We ran r²SCAN on tetragonal Y4ScMg5 in #123 and found that its magnetization M is 0.0 μ_B/atom. When monoclinic Rb2PaSb2S6 in #12 is calculated with r²SCAN+rVV10, the magnetization M is 0.1 μ_B/atom. When monoclinic Rb2CuMnI6 in #8 is calculated with r²SCAN+U+rVV10, the magnetization M is 0.4 μ_B/atom. We ran r²SCAN+rVV10 on orthorhombic PbSn2S5 in #62 and found that its magnetization M is 0.0 μ_B/atom. We ran r²SCAN on HfTaSi in P-62m and found that its magnetization M is 0.0 μ_B/atom. When monoclinic FrCrBr3 in #12 is calculated with r²SCAN+U+rVV10, the magnetization M is 0.0 μ_B/atom. When FeMo2O4 in Ima2 is calculated with r²SCAN, the magnetization M is 0.0 μ_B/atom. We ran r²SCAN+rVV10 on KAuSe2 in P4/mbm and found that its magnetization M is 0.0 μ_B/atom. When monoclinic CuFe2O2(PO4)2 in #14 is calculated with r²SCAN+U, the magnetization M is 0.0 μ_B/atom. When monoclinic CrReF7 in #4 is calculated with r²SCAN+U+rVV10 (remark: the magnetic order is undecided), the magnetization M is 0.3 μ_B/atom. When tetragonal Li2CeSbSe4 in #119 is calculated with r²SCAN, the magnetization M is 0.0 μ_B/atom. We ran r²SCAN on orthorhombic Li5Ni2CuN3 in #38 and found that its magnetization M is 0.0 μ_B/atom. When monoclinic KPb2UCl8 in #10 is calculated with r²SCAN+U, the magnetization M is 0.2 μ_B/atom. When monoclinic Na2Fe(SO4)2·4H2O in #14 is calculated with r²SCAN+U, the magnetization M is 0.2 μ_B/atom. We ran HSE on Ruddlesden-Popper barium orthostannate and found that its magnetization M is 0.0 μ_B/atom. We ran r²SCAN+U on monoclinic RbV2WO8 in #12 and found that its magnetization M is 0.0 μ_B/atom. When ScHf2Sb in I-4 is calculated with r²SCAN, the magnetization M is 0.0 μ_B/atom. When trigonal CuBe7Zn4 in #164 is calculated with r²SCAN, the magnetization M is 0.0 μ_B/atom. We ran r²SCAN on monoclinic Sr5YO6 in #12 and found that its magnetization M is 0.0 μ_B/atom. We ran r²SCAN on tetragonal CaPbTe2 in #141 and found that its magnetization M is 0.0 μ_B/atom. We ran r²SCAN on orthorhombic CoFe2TeSe2 in #59 and found that its magnetization M is 0.0 μ_B/atom. We ran r²SCAN on tetragonal Sc2WO6 in #136 and found that its magnetization M is 0.0 μ_B/atom. When cubic Li3RhAl4 in #229 is calculated with r²SCAN, the magnetization M is 0.0 μ_B/atom. We ran r²SCAN on rhombohedral LiFe6Ge4 in #166 and found that its magnetization M is 0.0 μ_B/atom. When CoNiAgCu in Pmm2 is calculated with GGA-PBEsol, the magnetization M is 0.5 μ_B/atom. When NiPt5Zn4 in P4/mmm is calculated with rVV10, the magnetization M is 0.1 μ_B/atom. When HfSn15H64 in P1 is calculated with rev-vdW-DF2, the magnetization M is 0.0 μ_B/atom. When tetragonal Y4CoAu3 in #123 is calculated with r²SCAN, the magnetization M is 0.1 μ_B/atom. When InGa6Al5O18 in P3 is calculated with r²SCAN, the magnetization M is 0.0 μ_B/atom. We ran r²SCAN on orthorhombic BaMgMnS3 in #63 and found that its magnetization M is 0.0 μ_B/atom. When SrLaNb2O3N3 in P1 is calculated with HSE, the magnetization M is 0.0 μ_B/atom. We ran r²SCAN on rhombohedral BaZrWN4 in #148 and found that its magnetization M is 0.0 μ_B/atom.